HfZrMoPd in F-43m; r2SCAN meta-GGA; Fermi-level DOS projected onto Hf 5d orbitals (per eV per Hf atom) 0.35; Fermi-level DOS projected onto Zr 4d orbitals (per eV per Zr atom) 0.39; Fermi-level DOS projected onto Mo 4d orbitals (per eV per Mo atom) 0.37; Fermi-level DOS projected onto Pd 4d orbitals (per eV per Pd atom) 0.27
Ni8GaAs2 in Immm; r2SCAN meta-GGA; Fermi-level DOS projected onto Ni 3d orbitals (per eV per Ni atom) 0.51; Fermi-level DOS projected onto Ga 4s orbitals (per eV per Ga atom) 0.025; Fermi-level DOS projected onto Ga 4p orbitals (per eV per Ga atom) 0.22; Fermi-level DOS projected onto As 4s orbitals (per eV per As atom) 0.041; Fermi-level DOS projected onto As 4p orbitals (per eV per As atom) 0.27
Tl2CeU2S6 in C2/m; r2SCAN+rVV10; Fermi-level DOS projected onto Tl 6s orbitals (per eV per Tl atom) 0.002; Fermi-level DOS projected onto Tl 6p orbitals (per eV per Tl atom) 0.023; Fermi-level DOS projected onto Ce 5d orbitals (per eV per Ce atom) 0.15; Fermi-level DOS projected onto Ce 4f orbitals (per eV per Ce atom) 0.23; Fermi-level DOS projected onto U 6d orbitals (per eV per U atom) 0.066; Fermi-level DOS projected onto U 5f orbitals (per eV per U atom) 1.14
Gd3CuAl3Ge2 in P-62m; r2SCAN meta-GGA; Fermi-level DOS projected onto Gd 5d orbitals (per eV per Gd atom) 0.57; Fermi-level DOS projected onto Gd 4f orbitals (per eV per Gd atom) 0.037; Fermi-level DOS projected onto Cu 3d orbitals (per eV per Cu atom) 0.16; Fermi-level DOS projected onto Al 3p orbitals (per eV per Al atom) 0.22; Fermi-level DOS projected onto Ge 4s orbitals (per eV per Ge atom) 0.021; Fermi-level DOS projected onto Ge 4p orbitals (per eV per Ge atom) 0.26
Cu3O4 in P21/c; r2SCAN meta-GGA; Fermi-level DOS projected onto Cu 3d orbitals (per eV per Cu atom) 0.36; Fermi-level DOS projected onto O 2p orbitals (per eV per O atom) 0.31
La3Fe8B6 in Fmmm; r2SCAN meta-GGA; Fermi-level DOS projected onto La 5d orbitals (per eV per La atom) 0.37; Fermi-level DOS projected onto La 4f orbitals (per eV per La atom) 0.045; Fermi-level DOS projected onto Fe 3d orbitals (per eV per Fe atom) 0.37; Fermi-level DOS projected onto B 2p orbitals (per eV per B atom) 0.088
La4FeSn in P-1; r2SCAN meta-GGA; Fermi-level DOS projected onto La 5d orbitals (per eV per La atom) 0.69; Fermi-level DOS projected onto La 4f orbitals (per eV per La atom) 0.081; Fermi-level DOS projected onto Fe 3d orbitals (per eV per Fe atom) 0.47; Fermi-level DOS projected onto Sn 5s orbitals (per eV per Sn atom) 0.023; Fermi-level DOS projected onto Sn 5p orbitals (per eV per Sn atom) 0.20
Sc2HfFe9 in R-3m; r2SCAN meta-GGA; Fermi-level DOS projected onto Sc 3d orbitals (per eV per Sc atom) 0.33; Fermi-level DOS projected onto Hf 5d orbitals (per eV per Hf atom) 0.38; Fermi-level DOS projected onto Fe 3d orbitals (per eV per Fe atom) 0.44
Y6Ge2SbS3 in C2/m; r2SCAN meta-GGA; Fermi-level DOS projected onto Y 4d orbitals (per eV per Y atom) 0.28; Fermi-level DOS projected onto Ge 4s orbitals (per eV per Ge atom) 0.001; Fermi-level DOS projected onto Ge 4p orbitals (per eV per Ge atom) 0.099; Fermi-level DOS projected onto Sb 5s orbitals (per eV per Sb atom) 0.001; Fermi-level DOS projected onto Sb 5p orbitals (per eV per Sb atom) 0.081; Fermi-level DOS projected onto S 3p orbitals (per eV per S atom) 0.037
Sr3Rh4Ge4 in I-43m; r2SCAN meta-GGA; Fermi-level DOS projected onto Sr 4d orbitals (per eV per Sr atom) 0.33; Fermi-level DOS projected onto Rh 4d orbitals (per eV per Rh atom) 0.43; Fermi-level DOS projected onto Ge 4s orbitals (per eV per Ge atom) 0.045; Fermi-level DOS projected onto Ge 4p orbitals (per eV per Ge atom) 0.33
Pd7InBi2As2 in C2/m; r2SCAN meta-GGA; Fermi-level DOS projected onto Pd 4d orbitals (per eV per Pd atom) 0.22; Fermi-level DOS projected onto In 5s orbitals (per eV per In atom) 0.091; Fermi-level DOS projected onto In 5p orbitals (per eV per In atom) 0.24; Fermi-level DOS projected onto Bi 6s orbitals (per eV per Bi atom) 0.031; Fermi-level DOS projected onto Bi 6p orbitals (per eV per Bi atom) 0.70; Fermi-level DOS projected onto As 4s orbitals (per eV per As atom) 0.053
TiZn12 in I4/mmm; r2SCAN meta-GGA; Fermi-level DOS projected onto Ti 3d orbitals (per eV per Ti atom) 1.04; Fermi-level DOS projected onto Zn 3d orbitals (per eV per Zn atom) 0.005
Mg2Ir2Ge in C2/c; r2SCAN meta-GGA; Fermi-level DOS projected onto Ir 5d orbitals (per eV per Ir atom) 0.20; Fermi-level DOS projected onto Ge 4s orbitals (per eV per Ge atom) 0.010; Fermi-level DOS projected onto Ge 4p orbitals (per eV per Ge atom) 0.13
La4CoCd in F-43m; r2SCAN meta-GGA; Fermi-level DOS projected onto La 5d orbitals (per eV per La atom) 0.81; Fermi-level DOS projected onto La 4f orbitals (per eV per La atom) 0.075; Fermi-level DOS projected onto Co 3d orbitals (per eV per Co atom) 0.49; Fermi-level DOS projected onto Cd 4d orbitals (per eV per Cd atom) 0.010
LuCu6O8Br in Fm-3m; r2SCAN meta-GGA; Fermi-level DOS projected onto Lu 5d orbitals (per eV per Lu atom) 0.009; Fermi-level DOS projected onto Lu 4f orbitals (per eV per Lu atom) 0.008; Fermi-level DOS projected onto Cu 3d orbitals (per eV per Cu atom) 0.13; Fermi-level DOS projected onto Br 4p orbitals (per eV per Br atom) 0.027; Fermi-level DOS projected onto O 2p orbitals (per eV per O atom) 0.13
CaYSi4 in I-4m2; r2SCAN meta-GGA; Fermi-level DOS projected onto Ca 3d orbitals (per eV per Ca atom) 0.27; Fermi-level DOS projected onto Y 4d orbitals (per eV per Y atom) 0.47; Fermi-level DOS projected onto Si 3p orbitals (per eV per Si atom) 0.18
BaAg2In3 in Cmcm; r2SCAN meta-GGA; Fermi-level DOS projected onto Ba 5d orbitals (per eV per Ba atom) 0.43; Fermi-level DOS projected onto Ag 4d orbitals (per eV per Ag atom) 0.045; Fermi-level DOS projected onto In 5s orbitals (per eV per In atom) 0.026; Fermi-level DOS projected onto In 5p orbitals (per eV per In atom) 0.29
NbCoP2 in Pnma; r2SCAN meta-GGA; Fermi-level DOS projected onto Nb 4d orbitals (per eV per Nb atom) 0.60; Fermi-level DOS projected onto Co 3d orbitals (per eV per Co atom) 0.84; Fermi-level DOS projected onto P 3p orbitals (per eV per P atom) 0.17
Ta2Co2In in P4/mbm; r2SCAN meta-GGA; Fermi-level DOS projected onto Ta 5d orbitals (per eV per Ta atom) 0.35; Fermi-level DOS projected onto Co 3d orbitals (per eV per Co atom) 0.23; Fermi-level DOS projected onto In 5s orbitals (per eV per In atom) 0.007; Fermi-level DOS projected onto In 5p orbitals (per eV per In atom) 0.11
La3YAl8 in R3m; r2SCAN meta-GGA; Fermi-level DOS projected onto La 5d orbitals (per eV per La atom) 0.90; Fermi-level DOS projected onto La 4f orbitals (per eV per La atom) 0.11; Fermi-level DOS projected onto Y 4d orbitals (per eV per Y atom) 0.95; Fermi-level DOS projected onto Al 3p orbitals (per eV per Al atom) 0.42
Ti2NiZn in P4/mmm; r2SCAN meta-GGA; Fermi-level DOS projected onto Ti 3d orbitals (per eV per Ti atom) 0.54; Fermi-level DOS projected onto Ni 3d orbitals (per eV per Ni atom) 0.53; Fermi-level DOS projected onto Zn 3d orbitals (per eV per Zn atom) 0.005
Sc4MgIn5 in P4/mmm; r2SCAN meta-GGA; Fermi-level DOS projected onto Sc 3d orbitals (per eV per Sc atom) 0.91; Fermi-level DOS projected onto In 5s orbitals (per eV per In atom) 0.046; Fermi-level DOS projected onto In 5p orbitals (per eV per In atom) 0.33
Rh2Se in Cmcm; r2SCAN+rVV10; Fermi-level DOS projected onto Rh 4d orbitals (per eV per Rh atom) 0.62; Fermi-level DOS projected onto Se 4p orbitals (per eV per Se atom) 0.12
Sr8Ag2Al in Cm; r2SCAN meta-GGA; Fermi-level DOS projected onto Sr 4d orbitals (per eV per Sr atom) 0.64; Fermi-level DOS projected onto Ag 4d orbitals (per eV per Ag atom) 0.021; Fermi-level DOS projected onto Al 3p orbitals (per eV per Al atom) 0.91
Y2MnRuSi2 in P-4m2; r2SCAN meta-GGA; Fermi-level DOS projected onto Y 4d orbitals (per eV per Y atom) 0.49; Fermi-level DOS projected onto Mn 3d orbitals (per eV per Mn atom) 0.22; Fermi-level DOS projected onto Ru 4d orbitals (per eV per Ru atom) 0.44; Fermi-level DOS projected onto Si 3p orbitals (per eV per Si atom) 0.18
ZnGa4Al5 in Pmmm; r2SCAN meta-GGA; Fermi-level DOS projected onto Zn 3d orbitals (per eV per Zn atom) 0.015; Fermi-level DOS projected onto Ga 4s orbitals (per eV per Ga atom) 0.13; Fermi-level DOS projected onto Ga 4p orbitals (per eV per Ga atom) 0.24; Fermi-level DOS projected onto Al 3p orbitals (per eV per Al atom) 0.24
Sc3Ru5Si2 in P4/mbm; r2SCAN meta-GGA; Fermi-level DOS projected onto Sc 3d orbitals (per eV per Sc atom) 0.44; Fermi-level DOS projected onto Ru 4d orbitals (per eV per Ru atom) 0.84; Fermi-level DOS projected onto Si 3p orbitals (per eV per Si atom) 0.25
PdAs in Pnma; r2SCAN meta-GGA; Fermi-level DOS projected onto Pd 4d orbitals (per eV per Pd atom) 0.30; Fermi-level DOS projected onto As 4s orbitals (per eV per As atom) 0.080; Fermi-level DOS projected onto As 4p orbitals (per eV per As atom) 0.47
Ca2Ni4Ga3Sn in P-4m2; r2SCAN meta-GGA; Fermi-level DOS projected onto Ca 3d orbitals (per eV per Ca atom) 0.31; Fermi-level DOS projected onto Ni 3d orbitals (per eV per Ni atom) 0.61; Fermi-level DOS projected onto Ga 4s orbitals (per eV per Ga atom) 0.062; Fermi-level DOS projected onto Ga 4p orbitals (per eV per Ga atom) 0.40; Fermi-level DOS projected onto Sn 5s orbitals (per eV per Sn atom) 0.032; Fermi-level DOS projected onto Sn 5p orbitals (per eV per Sn atom) 0.46
LaYAuSi3 in Fmmm; r2SCAN meta-GGA; Fermi-level DOS projected onto La 5d orbitals (per eV per La atom) 0.51; Fermi-level DOS projected onto La 4f orbitals (per eV per La atom) 0.068; Fermi-level DOS projected onto Y 4d orbitals (per eV per Y atom) 0.72; Fermi-level DOS projected onto Au 5d orbitals (per eV per Au atom) 0.059; Fermi-level DOS projected onto Si 3p orbitals (per eV per Si atom) 0.089
Ca3Ni4In2 in C2/m; r2SCAN meta-GGA; Fermi-level DOS projected onto Ca 3d orbitals (per eV per Ca atom) 0.29; Fermi-level DOS projected onto Ni 3d orbitals (per eV per Ni atom) 0.70; Fermi-level DOS projected onto In 5s orbitals (per eV per In atom) 0.057; Fermi-level DOS projected onto In 5p orbitals (per eV per In atom) 0.75
Mg2AuGe in P4/mmm; r2SCAN meta-GGA; Fermi-level DOS projected onto Au 5d orbitals (per eV per Au atom) 0.049; Fermi-level DOS projected onto Ge 4s orbitals (per eV per Ge atom) 0.064; Fermi-level DOS projected onto Ge 4p orbitals (per eV per Ge atom) 0.47